C₇H₅Br₂NO₂ (space group P1̄) was studied in r2SCAN+D3(BJ), where its cell volume V (Z = 2) equals 409.4 Å³.